DFT results

With r2SCAN+SOC, we obtain for electrons in Sr4Al6O12Te (space group I-43m) an absolute Seebeck coefficient S(T = 600 K) at doping level N = 1e+18 cm⁻³ of -460 μV K⁻¹, an absolute Seebeck coefficient S(T = 600 K) at doping level N = 1e+19 cm⁻³ of -266 μV K⁻¹ and an absolute Seebeck coefficient S(T = 600 K) at doping level N = 1e+20 cm⁻³ of -102 μV K⁻¹.
With HSE06+SOC, we obtain for p-type conduction in trigonal CaAl2C2 (space group No. 164) an absolute Seebeck coefficient S(T = 600 K) at doping level N = 1e+18 cm⁻³ of 689 μV K⁻¹, an absolute Seebeck coefficient S(T = 600 K) at doping level N = 1e+19 cm⁻³ of 491 μV K⁻¹, an absolute Seebeck coefficient S(T = 600 K) at doping level N = 1e+20 cm⁻³ of 299 μV K⁻¹ and an absolute Seebeck coefficient S(T = 600 K) at doping level N = 1e+21 cm⁻³ of 131 μV K⁻¹.
With r2SCAN+SOC, we obtain for electrons in AgInO(SeO4) (space group C2/c) an absolute Seebeck coefficient S(T = 600 K) at doping level N = 1e+18 cm⁻³ of -448 μV K⁻¹, an absolute Seebeck coefficient S(T = 600 K) at doping level N = 1e+19 cm⁻³ of -254 μV K⁻¹ and an absolute Seebeck coefficient S(T = 600 K) at doping level N = 1e+20 cm⁻³ of -94 μV K⁻¹.
With r2SCAN+SOC, we obtain for holes in Mg3Si2O5(OH)4 (space group P31m) an absolute Seebeck coefficient S(T = 600 K) at doping level N = 1e+18 cm⁻³ of 816 μV K⁻¹, an absolute Seebeck coefficient S(T = 600 K) at doping level N = 1e+19 cm⁻³ of 618 μV K⁻¹, an absolute Seebeck coefficient S(T = 600 K) at doping level N = 1e+20 cm⁻³ of 420 μV K⁻¹ and an absolute Seebeck coefficient S(T = 600 K) at doping level N = 1e+21 cm⁻³ of 222 μV K⁻¹.
Calculations on negative charge carriers (e⁻) in orthorhombic NH4Al(CO3)(OH)2 (space group No. 62) with HSE06+SOC yield an absolute Seebeck coefficient S(T = 600 K) at doping level N = 1e+18 cm⁻³ of -532 μV K⁻¹, an absolute Seebeck coefficient S(T = 600 K) at doping level N = 1e+19 cm⁻³ of -336 μV K⁻¹, an absolute Seebeck coefficient S(T = 600 K) at doping level N = 1e+20 cm⁻³ of -159 μV K⁻¹ and an absolute Seebeck coefficient S(T = 600 K) at doping level N = 1e+21 cm⁻³ of -56 μV K⁻¹.
With HSE06+SOC, we obtain for p-type conduction in monoclinic Cu2HfTe3 (space group No. 12) an absolute Seebeck coefficient S(T = 600 K) at doping level N = 1e+18 cm⁻³ of 268 μV K⁻¹, an absolute Seebeck coefficient S(T = 600 K) at doping level N = 1e+19 cm⁻³ of 267 μV K⁻¹, an absolute Seebeck coefficient S(T = 600 K) at doping level N = 1e+20 cm⁻³ of 112 μV K⁻¹ and an absolute Seebeck coefficient S(T = 600 K) at doping level N = 1e+21 cm⁻³ of 52 μV K⁻¹.
Calculations on holes in K2NaInP2 (space group Ibam) with HSE06+SOC yield an absolute Seebeck coefficient S(T = 600 K) at doping level N = 1e+18 cm⁻³ of 698 μV K⁻¹, an absolute Seebeck coefficient S(T = 600 K) at doping level N = 1e+19 cm⁻³ of 500 μV K⁻¹, an absolute Seebeck coefficient S(T = 600 K) at doping level N = 1e+20 cm⁻³ of 305 μV K⁻¹ and an absolute Seebeck coefficient S(T = 600 K) at doping level N = 1e+21 cm⁻³ of 134 μV K⁻¹.
Calculations on negative charge carriers (e⁻) in tetragonal ZnBeS2 (space group No. 122) with r2SCAN+SOC yield an absolute Seebeck coefficient S(T = 600 K) at doping level N = 1e+18 cm⁻³ of -488 μV K⁻¹, an absolute Seebeck coefficient S(T = 600 K) at doping level N = 1e+19 cm⁻³ of -294 μV K⁻¹, an absolute Seebeck coefficient S(T = 600 K) at doping level N = 1e+20 cm⁻³ of -140 μV K⁻¹ and an absolute Seebeck coefficient S(T = 600 K) at doping level N = 1e+21 cm⁻³ of -65 μV K⁻¹.
With r2SCAN+SOC, we obtain for p-type conduction in monoclinic Sc2Se3 (space group No. 12) (remark: The undoped crystal's own electrons and holes change the coefficient by 10 μV/K or more up to 10¹⁸ per cm³ at 900 K, and the second set's often at heavier doping and lower temperature too. Those values hang on the gap, and on giving electrons and holes the same relaxation time. r2SCAN usually makes a gap too narrow. HSE06 gives these bands a gap of 1.24 eV) an absolute Seebeck coefficient S(T = 600 K) at doping level N = 1e+18 cm⁻³ of 537 μV K⁻¹, an absolute Seebeck coefficient S(T = 600 K) at doping level N = 1e+19 cm⁻³ of 342 μV K⁻¹, an absolute Seebeck coefficient S(T = 600 K) at doping level N = 1e+20 cm⁻³ of 161 μV K⁻¹ and an absolute Seebeck coefficient S(T = 600 K) at doping level N = 1e+21 cm⁻³ of 56 μV K⁻¹.
Calculations on holes in SrBi2O4 (space group C2/m) with HSE06+SOC yield an absolute Seebeck coefficient S(T = 600 K) at doping level N = 1e+18 cm⁻³ of 755 μV K⁻¹, an absolute Seebeck coefficient S(T = 600 K) at doping level N = 1e+19 cm⁻³ of 556 μV K⁻¹, an absolute Seebeck coefficient S(T = 600 K) at doping level N = 1e+20 cm⁻³ of 359 μV K⁻¹ and an absolute Seebeck coefficient S(T = 600 K) at doping level N = 1e+21 cm⁻³ of 166 μV K⁻¹.
Calculations on negative charge carriers (e⁻) in elpasolite K2NaAlF6 with HSE06+SOC yield an absolute Seebeck coefficient S(T = 600 K) at doping level N = 1e+18 cm⁻³ of -502 μV K⁻¹, an absolute Seebeck coefficient S(T = 600 K) at doping level N = 1e+19 cm⁻³ of -306 μV K⁻¹ and an absolute Seebeck coefficient S(T = 600 K) at doping level N = 1e+20 cm⁻³ of -130 μV K⁻¹.
With r2SCAN+SOC, we obtain for negative charge carriers (e⁻) in tetragonal ordered Ba0.5Sr0.5Nb2O6 (space group No. 123) an absolute Seebeck coefficient S(T = 600 K) at doping level N = 1e+18 cm⁻³ of -658 μV K⁻¹, an absolute Seebeck coefficient S(T = 600 K) at doping level N = 1e+19 cm⁻³ of -461 μV K⁻¹, an absolute Seebeck coefficient S(T = 600 K) at doping level N = 1e+20 cm⁻³ of -270 μV K⁻¹ and an absolute Seebeck coefficient S(T = 600 K) at doping level N = 1e+21 cm⁻³ of -107 μV K⁻¹.
Calculations on negative charge carriers (e⁻) in chalcopyrite MgGeP2 with HSE06+SOC yield an absolute Seebeck coefficient S(T = 600 K) at doping level N = 1e+18 cm⁻³ of -564 μV K⁻¹, an absolute Seebeck coefficient S(T = 600 K) at doping level N = 1e+19 cm⁻³ of -371 μV K⁻¹, an absolute Seebeck coefficient S(T = 600 K) at doping level N = 1e+20 cm⁻³ of -200 μV K⁻¹ and an absolute Seebeck coefficient S(T = 600 K) at doping level N = 1e+21 cm⁻³ of -86 μV K⁻¹.
Calculations on p-type conduction in orthorhombic Na2CuAs (space group No. 63) with r2SCAN+SOC (remark: The undoped crystal's own electrons and holes change the coefficient by 10 μV/K or more up to 10¹⁹ per cm³ at 900 K, and the second set's often at heavier doping and lower temperature too. Those values hang on the gap, and on giving electrons and holes the same relaxation time. r2SCAN usually makes a gap too narrow. HSE06 gives these bands a gap of 1.27 eV) yield an absolute Seebeck coefficient S(T = 600 K) at doping level N = 1e+18 cm⁻³ of 668 μV K⁻¹, an absolute Seebeck coefficient S(T = 600 K) at doping level N = 1e+19 cm⁻³ of 471 μV K⁻¹, an absolute Seebeck coefficient S(T = 600 K) at doping level N = 1e+20 cm⁻³ of 278 μV K⁻¹ and an absolute Seebeck coefficient S(T = 600 K) at doping level N = 1e+21 cm⁻³ of 100 μV K⁻¹.
Calculations on electrons in BaLaGaS4 (space group P21/m) with HSE06+SOC yield an absolute Seebeck coefficient S(T = 600 K) at doping level N = 1e+18 cm⁻³ of -520 μV K⁻¹, an absolute Seebeck coefficient S(T = 600 K) at doping level N = 1e+19 cm⁻³ of -324 μV K⁻¹ and an absolute Seebeck coefficient S(T = 600 K) at doping level N = 1e+20 cm⁻³ of -145 μV K⁻¹.
With r2SCAN+SOC, we obtain for electrons in Ca4BiNTe (space group Cmcm) (remark: The undoped crystal's own electrons and holes change the coefficient by 10 μV/K or more up to 10¹⁸ per cm³ at 900 K, and the second set's often at heavier doping and lower temperature too. Those values hang on the gap, and on giving electrons and holes the same relaxation time. r2SCAN usually makes a gap too narrow. HSE06 gives these bands a gap of 0.87 eV) an absolute Seebeck coefficient S(T = 600 K) at doping level N = 1e+18 cm⁻³ of -458 μV K⁻¹, an absolute Seebeck coefficient S(T = 600 K) at doping level N = 1e+19 cm⁻³ of -268 μV K⁻¹ and an absolute Seebeck coefficient S(T = 600 K) at doping level N = 1e+20 cm⁻³ of -107 μV K⁻¹.
Calculations on holes in pyrite-type SnO2 (space group Pa-3) with r2SCAN+SOC yield an absolute Seebeck coefficient S(T = 600 K) at doping level N = 1e+18 cm⁻³ of 873 μV K⁻¹, an absolute Seebeck coefficient S(T = 600 K) at doping level N = 1e+19 cm⁻³ of 675 μV K⁻¹, an absolute Seebeck coefficient S(T = 600 K) at doping level N = 1e+20 cm⁻³ of 476 μV K⁻¹ and an absolute Seebeck coefficient S(T = 600 K) at doping level N = 1e+21 cm⁻³ of 278 μV K⁻¹.
Calculations on holes in Y4MgSe7 (space group Cm) with r2SCAN+SOC (remark: The undoped crystal's own electrons and holes change the coefficient by 10 μV/K or more up to 10¹⁸ per cm³ at 900 K, and the second set's often at heavier doping and lower temperature too. Those values hang on the gap, and on giving electrons and holes the same relaxation time. r2SCAN usually makes a gap too narrow. HSE06 gives these bands a gap of 1.31 eV) yield an absolute Seebeck coefficient S(T = 600 K) at doping level N = 1e+18 cm⁻³ of 547 μV K⁻¹, an absolute Seebeck coefficient S(T = 600 K) at doping level N = 1e+19 cm⁻³ of 351 μV K⁻¹, an absolute Seebeck coefficient S(T = 600 K) at doping level N = 1e+20 cm⁻³ of 169 μV K⁻¹ and an absolute Seebeck coefficient S(T = 600 K) at doping level N = 1e+21 cm⁻³ of 53 μV K⁻¹.
With r2SCAN+SOC, we obtain for negative charge carriers (e⁻) in tetragonal Cs2PdH4 (space group No. 136) an absolute Seebeck coefficient S(T = 600 K) at doping level N = 1e+18 cm⁻³ of -665 μV K⁻¹, an absolute Seebeck coefficient S(T = 600 K) at doping level N = 1e+19 cm⁻³ of -467 μV K⁻¹, an absolute Seebeck coefficient S(T = 600 K) at doping level N = 1e+20 cm⁻³ of -274 μV K⁻¹ and an absolute Seebeck coefficient S(T = 600 K) at doping level N = 1e+21 cm⁻³ of -114 μV K⁻¹.
With r2SCAN+SOC, we obtain for negative charge carriers (e⁻) in orthorhombic TaFeP (space group No. 62) (remark: The undoped crystal's own electrons and holes change the coefficient by 10 μV/K or more up to 10²¹ per cm³ at 300 K, up to 10²¹ at 600 K and up to 10²¹ at 900 K, and the second set's often at heavier doping and lower temperature too. Those values hang on the overlap, and on giving electrons and holes the same relaxation time. r2SCAN can close a real gap. HSE06 gives these bands no gap) an absolute Seebeck coefficient S(T = 600 K) at doping level N = 1e+18 cm⁻³ of -6 μV K⁻¹, an absolute Seebeck coefficient S(T = 600 K) at doping level N = 1e+19 cm⁻³ of -6 μV K⁻¹, an absolute Seebeck coefficient S(T = 600 K) at doping level N = 1e+20 cm⁻³ of -6 μV K⁻¹ and an absolute Seebeck coefficient S(T = 600 K) at doping level N = 1e+21 cm⁻³ of -6 μV K⁻¹.
With HSE06+SOC, we obtain for p-type conduction in orthorhombic NaY(BH4)4 (space group No. 63) an absolute Seebeck coefficient S(T = 600 K) at doping level N = 1e+18 cm⁻³ of 793 μV K⁻¹, an absolute Seebeck coefficient S(T = 600 K) at doping level N = 1e+19 cm⁻³ of 594 μV K⁻¹, an absolute Seebeck coefficient S(T = 600 K) at doping level N = 1e+20 cm⁻³ of 396 μV K⁻¹ and an absolute Seebeck coefficient S(T = 600 K) at doping level N = 1e+21 cm⁻³ of 195 μV K⁻¹.
With HSE06+SOC, we obtain for negative charge carriers (e⁻) in rhombohedral MgC2S2O6F6 (space group No. 148) an absolute Seebeck coefficient S(T = 600 K) at doping level N = 1e+18 cm⁻³ of -589 μV K⁻¹, an absolute Seebeck coefficient S(T = 600 K) at doping level N = 1e+19 cm⁻³ of -392 μV K⁻¹, an absolute Seebeck coefficient S(T = 600 K) at doping level N = 1e+20 cm⁻³ of -200 μV K⁻¹ and an absolute Seebeck coefficient S(T = 600 K) at doping level N = 1e+21 cm⁻³ of -60 μV K⁻¹.
Calculations on holes in La2Zr2O7 (space group Fd-3m) with HSE06+SOC yield an absolute Seebeck coefficient S(T = 600 K) at doping level N = 1e+18 cm⁻³ of 784 μV K⁻¹, an absolute Seebeck coefficient S(T = 600 K) at doping level N = 1e+19 cm⁻³ of 586 μV K⁻¹, an absolute Seebeck coefficient S(T = 600 K) at doping level N = 1e+20 cm⁻³ of 388 μV K⁻¹ and an absolute Seebeck coefficient S(T = 600 K) at doping level N = 1e+21 cm⁻³ of 191 μV K⁻¹.
With r2SCAN+SOC, we obtain for p-type conduction in trigonal SrNbVO6 (space group No. 143) an absolute Seebeck coefficient S(T = 600 K) at doping level N = 1e+18 cm⁻³ of 872 μV K⁻¹, an absolute Seebeck coefficient S(T = 600 K) at doping level N = 1e+19 cm⁻³ of 674 μV K⁻¹, an absolute Seebeck coefficient S(T = 600 K) at doping level N = 1e+20 cm⁻³ of 475 μV K⁻¹ and an absolute Seebeck coefficient S(T = 600 K) at doping level N = 1e+21 cm⁻³ of 278 μV K⁻¹.
With HSE06+SOC, we obtain for electrons in hexagonal diamond Si (space group P63/mmc) an absolute Seebeck coefficient S(T = 600 K) at doping level N = 1e+18 cm⁻³ of -604 μV K⁻¹, an absolute Seebeck coefficient S(T = 600 K) at doping level N = 1e+19 cm⁻³ of -407 μV K⁻¹, an absolute Seebeck coefficient S(T = 600 K) at doping level N = 1e+20 cm⁻³ of -221 μV K⁻¹ and an absolute Seebeck coefficient S(T = 600 K) at doping level N = 1e+21 cm⁻³ of -95 μV K⁻¹.
Calculations on negative charge carriers (e⁻) in trigonal BaTiV2O8 (space group No. 164) with HSE06+SOC yield an absolute Seebeck coefficient S(T = 600 K) at doping level N = 1e+18 cm⁻³ of -691 μV K⁻¹, an absolute Seebeck coefficient S(T = 600 K) at doping level N = 1e+19 cm⁻³ of -493 μV K⁻¹, an absolute Seebeck coefficient S(T = 600 K) at doping level N = 1e+20 cm⁻³ of -298 μV K⁻¹ and an absolute Seebeck coefficient S(T = 600 K) at doping level N = 1e+21 cm⁻³ of -123 μV K⁻¹.
With r2SCAN+SOC, we obtain for negative charge carriers (e⁻) in monoclinic SiAs (remark: The undoped crystal's own electrons and holes change the coefficient by 10 μV/K or more up to 10¹⁸ per cm³ at 900 K, and the second set's often at heavier doping and lower temperature too. Those values hang on the gap, and on giving electrons and holes the same relaxation time. r2SCAN usually makes a gap too narrow. HSE06 gives these bands a gap of 1.52 eV) an absolute Seebeck coefficient S(T = 600 K) at doping level N = 1e+18 cm⁻³ of -620 μV K⁻¹, an absolute Seebeck coefficient S(T = 600 K) at doping level N = 1e+19 cm⁻³ of -424 μV K⁻¹, an absolute Seebeck coefficient S(T = 600 K) at doping level N = 1e+20 cm⁻³ of -244 μV K⁻¹ and an absolute Seebeck coefficient S(T = 600 K) at doping level N = 1e+21 cm⁻³ of -111 μV K⁻¹.
Calculations on negative charge carriers (e⁻) in tetragonal SrAg2Ge2 (space group No. 139) with r2SCAN+SOC (remark: The undoped crystal's own electrons and holes change the coefficient by 10 μV/K or more up to 10²¹ per cm³ at 300 K, up to 10²¹ at 600 K and up to 10²¹ at 900 K, and the second set's often at heavier doping and lower temperature too. Those values, of which some even have their sign reversed, hang on the overlap, and on giving electrons and holes the same relaxation time. r2SCAN can close a real gap) yield an absolute Seebeck coefficient S(T = 600 K) at doping level N = 1e+18 cm⁻³ of 3 μV K⁻¹, an absolute Seebeck coefficient S(T = 600 K) at doping level N = 1e+19 cm⁻³ of 3 μV K⁻¹, an absolute Seebeck coefficient S(T = 600 K) at doping level N = 1e+20 cm⁻³ of 3 μV K⁻¹ and an absolute Seebeck coefficient S(T = 600 K) at doping level N = 1e+21 cm⁻³ of 3 μV K⁻¹.
Calculations on p-type conduction in hexagonal GeSb4Te7 (space group No. 164) with r2SCAN+SOC (remark: The undoped crystal's own electrons and holes change the coefficient by 10 μV/K or more up to 10¹⁸ per cm³ at 300 K, up to 10¹⁹ at 600 K and up to 10²⁰ at 900 K, and the second set's often at heavier doping and lower temperature too. Those values hang on the gap, and on giving electrons and holes the same relaxation time. r2SCAN usually makes a gap too narrow. HSE06 gives these bands a gap of 0.10 eV) yield an absolute Seebeck coefficient S(T = 600 K) at doping level N = 1e+19 cm⁻³ of 185 μV K⁻¹ and an absolute Seebeck coefficient S(T = 600 K) at doping level N = 1e+20 cm⁻³ of 165 μV K⁻¹.
Calculations on negative charge carriers (e⁻) in tetragonal AgHg2AlTe4 (space group No. 121) with HSE06+SOC yield an absolute Seebeck coefficient S(T = 600 K) at doping level N = 1e+18 cm⁻³ of -261 μV K⁻¹ and an absolute Seebeck coefficient S(T = 600 K) at doping level N = 1e+19 cm⁻³ of -108 μV K⁻¹.
With HSE06+SOC, we obtain for p-type conduction in rhombohedral Bi2TeSe2 (space group No. 160) an absolute Seebeck coefficient S(T = 600 K) at doping level N = 1e+19 cm⁻³ of 167 μV K⁻¹, an absolute Seebeck coefficient S(T = 600 K) at doping level N = 1e+20 cm⁻³ of 194 μV K⁻¹ and an absolute Seebeck coefficient S(T = 600 K) at doping level N = 1e+21 cm⁻³ of 78 μV K⁻¹.
Calculations on p-type conduction in tetragonal Cu2InBSe4 (space group No. 82) with HSE06+SOC yield an absolute Seebeck coefficient S(T = 600 K) at doping level N = 1e+18 cm⁻³ of 658 μV K⁻¹, an absolute Seebeck coefficient S(T = 600 K) at doping level N = 1e+19 cm⁻³ of 461 μV K⁻¹, an absolute Seebeck coefficient S(T = 600 K) at doping level N = 1e+20 cm⁻³ of 273 μV K⁻¹ and an absolute Seebeck coefficient S(T = 600 K) at doping level N = 1e+21 cm⁻³ of 130 μV K⁻¹.